Calculated properties

r2SCAN+rVV10 with HSE06 band edges run on Pnnm OsSb2(010) on Fd-3m Si(111) finished: band offset VBM(film) − VBM(substrate) = -0.392 eV, band offset CBM(film) − CBM(substrate) = -0.623 eV
HSE06 run on P-4m2 CdZnTe2(100) [zincblende (110)]/F-43m CdSe(110) heterojunction (remark: not checked against measurements) finished: band offset VBM(film) − VBM(substrate) = 0.81 eV, band offset CBM(film) − CBM(substrate) = 0.95 eV
r2SCAN+rVV10 with HSE06 band edges run on P-4m2 AlInAs2(100) [zincblende (110)]/F-43m LiAlSi(110) heterojunction finished: band offset VBM(film) − VBM(substrate) = -0.86 eV, band offset CBM(film) − CBM(substrate) = 0.07 eV
r2SCAN+rVV10 with HSE06 band edges run on P4_2/mnm MgF2(110)/I4/mmm Bi2O2Se(101) heterojunction finished: band offset VBM(film) − VBM(substrate) = -5.77 eV, band offset CBM(film) − CBM(substrate) = 2.91 eV
r2SCAN+rVV10 with HSE06 band edges run on P21 HfZrO4(001) [ferroelectric hafnia (100)] on P42/mmc PtS(101) finished: band offset VBM(film) − VBM(substrate) = -2.46 eV, band offset CBM(film) − CBM(substrate) = 1.70 eV
r2SCAN+rVV10 with HSE06 band edges run on Fd-3m Gd2Ti2O7(110)/Pnma ScAlO3(100) heterojunction (remark: 4f levels left out) finished: band offset VBM(film) − VBM(substrate) = 0.66 eV, band offset CBM(film) − CBM(substrate) = -1.38 eV
r2SCAN+rVV10 with HSE06 band edges run on Pnma MoO3(100)/Pm-3m LaAlO3(110) heterojunction finished: band offset VBM(film) − VBM(substrate) = -1.74 eV, band offset CBM(film) − CBM(substrate) = -3.41 eV
r2SCAN+rVV10 with HSE06 band edges run on Cmcm Al2TiO5(010)/Cmcm MgTi2O5(001) heterojunction finished: band offset VBM(film) − VBM(substrate) = -0.41 eV, band offset CBM(film) − CBM(substrate) = -0.14 eV
r2SCAN+rVV10 with HSE06 band edges run on R-3m BaNiF6(10-10)/P4_2/mmc PtS(101) heterojunction finished: band offset VBM(film) − VBM(substrate) = -3.25 eV, band offset CBM(film) − CBM(substrate) = -0.833 eV
r2SCAN+rVV10 with HSE06 band edges run on P4_2/nmc ZrO2(001)/4H SiC(11-20) heterojunction finished: band offset VBM(film) − VBM(substrate) = -2.97 eV, band offset CBM(film) − CBM(substrate) = -0.419 eV
HSE06 run on I-42d ZnSiAs2(110)/P-4m2 Ga2AsP(112) [zincblende (110)] heterojunction, coincidence cell 2 (remark: not checked against measurements) finished: band offset VBM(film) − VBM(substrate) = 0.07 eV, band offset CBM(film) − CBM(substrate) = 0.00 eV
r2SCAN+rVV10 with HSE06 band edges run on I-4 ZnIn2Se4(100)/P4/nmm CaHI(001) heterojunction finished: band offset VBM(film) − VBM(substrate) = -0.16 eV, band offset CBM(film) − CBM(substrate) = -2.26 eV